DFT results

* hexagonal gallium mononitride, defect pair of the Ga self-interstitial and a Zn-for-Ga substitution: HSE06 (remark: Zn_Ga–Ga_i(+2) has rearranged away from the named sites) association energy for (Zn_Ga–Ga_i)⁺² from Zn_Ga⁻¹ + Ga_i⁺³ (> 0 is attractive) 3.47 eV
* monoclinic hafnium(IV) oxide [P2_1/c], defect pair of a W-for-Hf substitution and a Sr-for-Hf substitution: PBE0 association energy for (Sr_Hf–W_Hf)⁰ from Sr_Hf⁻² + W_Hf⁺² (> 0 is attractive) 1.27 eV, association energy for (Sr_Hf–W_Hf)⁻¹ from Sr_Hf⁻² + W_Hf⁺¹ (> 0 is attractive) 0.72 eV, association energy for (Sr_Hf–W_Hf)⁻² from Sr_Hf⁻² + W_Hf⁰ (> 0 is attractive) 0.18 eV, association energy for (Sr_Hf–W_Hf)⁻³ from Sr_Hf⁻² + W_Hf⁻¹ (> 0 is attractive) -0.45 eV